Simulation summary

Pd2AuCuSn4 (P-3m1), on the lattice of Co2AuCuSn4
functional: r2SCAN
bulk elastic modulus: 171 GPa

Al3 B2 N1 P4 (R3m)
functional: PET-MAD-S 1.6 (machine-learned potential)
bulk elastic modulus: 118 GPa

C4 Hf1 Zr3 (Pm-3m)
functional: r2SCAN
bulk elastic modulus: 234 GPa

SmMn4Co8 (I4/mmm)
functional: r2SCAN
bulk elastic modulus: 127 GPa

Ru1 Ta1 (P4/mmm)
functional: r2SCAN
bulk elastic modulus: 270 GPa

As1 Bi1 In2 (P-4m2)
functional: r2SCAN+rVV10
bulk elastic modulus: 47 GPa

Fe1 La1 P2 Rh1 (I-4m2)
functional: r2SCAN
bulk elastic modulus: 102 GPa

Bi2 Cd1 O4 (P-1)
functional: r2SCAN
bulk elastic modulus: 33 GPa

α-quartz-type GaAsO4
functional: r2SCAN
bulk elastic modulus: 38 GPa

Na1 Sb1 Sr1 (P6_3/mmc)
functional: r2SCAN+rVV10
bulk elastic modulus: 32 GPa

Co1 Ga2 Mn1 (P4/mmm)
functional: r2SCAN
bulk elastic modulus: 117 GPa

TeSe (P1)
functional: r2SCAN+rVV10
bulk elastic modulus: 23 GPa

Cu1 Mn1 Zr4 (P4/mcc)
functional: r2SCAN
bulk elastic modulus: 99 GPa

Cd1 Hg1 Te2 (P-4m2)
functional: r2SCAN+rVV10
bulk elastic modulus: 43 GPa

Cu1 N2 Sr2 (I4/mmm)
functional: PET-MAD-S 1.6 (machine-learned potential)
bulk elastic modulus: 76 GPa

C1 Mn1 Sr1 (P4/nmm)
functional: r2SCAN+rVV10
bulk elastic modulus: 69 GPa

B4 Ba1 Ru4 (P4_2/n)
functional: r2SCAN
bulk elastic modulus: 209 GPa

CaNi4Zn (P-6m2)
functional: r2SCAN
bulk elastic modulus: 125 GPa

Ba1 Pt2 Sc1 Zn1 (I-4m2)
functional: PBEsol
bulk elastic modulus: 86 GPa

Ba1 F3 (R-3m)
functional: r2SCAN
bulk elastic modulus: 69 GPa

Bi1 Cd1 I1 S2 (C2/m)
functional: PET-OMat-S (machine-learned potential)
bulk elastic modulus: 25 GPa

Br5 Cl1 Cs2 Hf1 (I4mm)
functional: PET-OMat-S (machine-learned potential)
bulk elastic modulus: 7 GPa

Bi5Ir2O12 (C2/m)
functional: r2SCAN
bulk elastic modulus: 120 GPa

Nb5 Sn1 (C2/m)
functional: r2SCAN
bulk elastic modulus: 168 GPa

delafossite CuTaN2 (R-3m)
functional: r2SCAN
bulk elastic modulus: 220 GPa

Ca3 Nd1 Se2 Tb1 Te3 (R3m)
functional: r2SCAN
bulk elastic modulus: 52 GPa

Bi1 Hf2 In1 Pd2 (I-42d)
functional: r2SCAN
bulk elastic modulus: 123 GPa

Al6 As2 N1 P3 (Pm)
functional: MACE-MPA-0+D3(BJ) (machine-learned potential)
bulk elastic modulus: 100 GPa

cubic Rb3Bi
functional: r2SCAN+rVV10
bulk elastic modulus: 12 GPa

Ca1 In8 Pd4 (I4/mmm)
functional: r2SCAN
bulk elastic modulus: 89 GPa

As3 Ba5 O12 S1 (P2_1/m)
functional: r2SCAN
bulk elastic modulus: 60 GPa

Ge2 Nb1 Si6 Ta2 W1 (I4mm)
functional: PBEsol
bulk elastic modulus: 190 GPa